First-principles data

Compound & Space group & System & Theory & Remark & Electron band mass [m_e] \\
\hline
tetragonal ordered Cs$_{0.5}$Rb$_{0.5}$ClF & I4mm & - & DFT (r2SCAN) & - & 3.20 \\
monoclinic Tl$_{5}$FrCl$_{6}$ & C2/m & - & r²SCAN+rVV10 & - & 0.64 \\
C14H19BF2O3 & P-1 & - & r²SCAN+rVV10 & - & 11.00 \\
monoclinic MgTiGe2O7 & #5 & - & DFT (r2SCAN) & doubtful & 2.42 \\
GdCr3(BO3)4 & R32 & - & r²SCAN+U & - & 4.00 \\
cubic PtRb$_{2}$ & Fm$\bar{3}$m & - & DFT-LDA & - & 0.60 \\
BaF2 & P63/mmc & at 16 GPa & DFT (PBEsol) & - & 0.52 \\
RbScP2S6 & Fdd2 & - & r²SCAN+rVV10 & - & 4.20 \\
orthorhombic C$_{8}$H$_{8}$Cl$_{2}$N$_{4}$Zn & Ccce & - & r²SCAN+rVV10 & - & 3.40 \\
monoclinic ordered LiSn$_{0.5}$Ge$_{0.5}$S$_{2}$ & Cm & biaxially strained by -1.5% in the (100) plane, cell otherwise fixed & DFT-LDA & - & 0.43 \\
tetragonal B$_{2}$GaAl$_{2}$N$_{5}$ & I$\bar{4}$m2 & - & DFT (r2SCAN) & - & 0.42 \\
rhombohedral Be$_{3}$HoAs$_{3}$ & R$\bar{3}$ & - & DFT (r2SCAN) & - & 0.44 \\
rhombohedral TiScO$_{3}$ & R$\bar{3}$ & - & r²SCAN+U & - & 4.90 \\
orthorhombic ordered Hg$_{0.5}$Zn$_{0.5}$S & Pna2$_{1}$ & - & DFT (r2SCAN) & - & 0.13 \\
benitoite-type BaSi$_{4}$O$_{9}$ & - & - & DFT (r2SCAN) & - & 0.63 \\
magnetoplumbite-type lead hexaaluminate & - & - & DFT (r2SCAN) & - & 0.62 \\